Calculated properties

Ba2Rh2Si [R-3m] by DFT-PBEsol → cell volume V (hexagonal axes) 438.6 Å³, number of formula units Z 3
InAl4As4Sb [Cm] by optPBE-vdW → cell volume V (20 atoms) 524.4 Å³, volume per atom 26.22 Å³
Ba4Sr4Cu3AgSb4 [P-43m] by DFT-PBEsol → cell volume V (Z = 1) 503.8 Å³, volume per atom 31.49 Å³
Ba5SrB2P2O6 [P-6m2] by DFT (r2SCAN) → cell volume V (16 atoms) 347.1 Å³
Li4AsH [I41/a] by DFT-PBE → cell volume V (24 atoms) 362.6 Å³, volume per atom 15.11 Å³
hydrogen silsesquioxane (H2Si2O3) [R-3m] by r²SCAN+D4 → cell volume V (hexagonal axes, 21 atoms) 252.8 Å³
CaAg3Zn2V2O12 [Pn-3] by DFT (r2SCAN) → cell volume V (40 atoms) 425.2 Å³
V5PtC2 [Immm] by DFT (r2SCAN) → cell volume V 183.0 Å³, number of atoms in the cell 16, volume per atom 11.44 Å³
BeMg4Te5 [I-4] by DFT (r2SCAN) → cell volume V (Z = 2) 624.4 Å³, volume per atom 31.22 Å³
LaAuAl4Ge2 [R-3m] by DFT (r2SCAN) → cell volume V (hexagonal axes) 499.7 Å³, number of atoms in the cell 24, volume per atom 20.82 Å³
Ga3GeSe2 [Immm] by DFT-PBEsol → cell volume V 234.3 Å³, number of atoms in the cell 12
baryte (barium sulfate) by r²SCAN+D3(BJ)-ATM → cell volume V 344.5 Å³, number of atoms in the cell 24
Mg5Au4Ge [P4/mmm] by DFT-PBEsol → cell volume V (Z = 1) 176.2 Å³, volume per atom 17.62 Å³
chlorine pentafluoride (ClF5) [Cmc21] by r²SCAN+D3(BJ) → cell volume V (24 atoms) 334.3 Å³
ordered Si0.5Ge0.5 [P21] by GFN1-xTB (tight binding) → cell volume V (12 atoms) 297.3 Å³
infinite-layer GdNiO2 by DFT (r2SCAN) → cell volume V (4 atoms) 47.58 Å³